DFT results

Hg2SSe (space group P3m1) by SevenNet-0 (machine-learned potential) => unit cell volume 115.8 Å³, number of formula units Z 1
Pt5Ag6 (space group C2/m) by r²SCAN => unit cell volume (Z = 2) 357.5 Å³
BaZrN2 (space group P4/nmm) by r²SCAN+rVV10 => unit cell volume (Z = 2) 144.9 Å³
Cd2SnO4 (space group Fddd) by PBEsol => unit cell volume (Z = 8) 799.6 Å³, volume per atom 14.28 Å³
MgSiN2 (space group P3m1) by PBE => unit cell volume (4 atoms) 44.38 Å³, volume per atom 11.10 Å³
ScMoO4 (space group Pbcn) by r²SCAN+U => unit cell volume 277.0 Å³, number of formula units Z 4, volume per atom 11.54 Å³
CO2 (space group Fm-3m) by PBEsol => unit cell volume 86.67 Å³, number of atoms in the cell 12
In3SbTe2 (space group P-3m1) by r²SCAN => unit cell volume 176.2 Å³, number of formula units Z 1, volume per atom 29.36 Å³